Within r2SCAN meta-GGA, RbCuS4 (C2/c) is found to have a cell volume (24 atoms) of 606.5 Å³. Within r2SCAN meta-GGA, Ta3Nb4W (P4/mmm, tetragonal) is found to have a unit cell volume of 141.5 Å³, a number of atoms in the cell of 8 and a volume per atom of 17.69 Å³. Bi2Sb2STe5 (P2/m) was studied in r²SCAN+D3(BJ), where its unit cell volume (10 atoms) equals 323.6 Å³. RuOF2 (Cc) was studied in r2SCAN meta-GGA, where its volume of the conventional unit cell (Z = 4) equals 190.2 Å³ and its volume per atom equals 11.89 Å³.